Simulation summary

BEEF-vdW predicts that CsCuTe (P6_3/mmc, #194) has a frequency of the lowest Γ-point optical mode (negative values denote imaginary frequencies) of 32.89 cm-1.
r²SCAN gives NbVCrRu (P4mm, #99) a 4d-projected local density of states at the Fermi level per eV per niobium atom of 0.38, a 3d-projected local density of states at the Fermi level per eV per vanadium atom of 0.66, a 3d-projected local density of states at the Fermi level per eV per chromium atom of 0.50 and a 4d-projected local density of states at the Fermi level per eV per ruthenium atom of 0.39.
PET-OMAD-S+D3(BJ) (machine-learned potential) gives an atomically thin sheet of beta-indium monoselenide (1 layer thick) a cleaving energy of 0.5 J/m^2.
HSE predicts that a N(i)-N(i) pair in wurtzite aluminum nitride (remark: the host may rearrange around N_i–N_i(-4); N_i–N_i(-4) may not be converged) has an E_bind (N(i) (q = -3) + N(i) (q = -1) -> (N(i)–N(i)) (q = -4), positive = bound) of -0.21 eV.
PBEsol + SOC predicts that Hf3AlN (Cmcm, #63) has a T_c using a Morel–Anderson pseudopotential μ* of 0.10 of 0.35 K and a T_c using a Morel–Anderson pseudopotential μ* of 0.16 of 0.00 K.
r2SCAN+rVV10 predicts that NaSr2AcTe4 (P2/m) has an E_form of -1.8 eV atom⁻¹.
r²SCAN gives MoPt9Al2 (P4/mmm, #123) an E_form of -0.6 eV atom⁻¹.
SevenNet-0 (machine-learned potential) predicts that Ni(Rh) in Sr2Rh2Ga3 (C2/m, #12) (1/8 substitution) (remark: doubtful: it relaxed to a cell whose proportions differ from the given one's by over 8%) has a substitution energy of 0.7 eV.